We ran r²SCAN+rVV10 on tantalum diantimonide (10-1) on SrGd2O4(001) (remark: this method failed a lab check: work of separation) and found that its W_sep is 0.729 J m⁻².